InAlN2 in Pna2_1 by a calculation of effective masses (r2SCAN on HSE06's structure, without spin-orbit coupling) -> vertical energy spacing from the valence band edge to the next band below 0.03 eV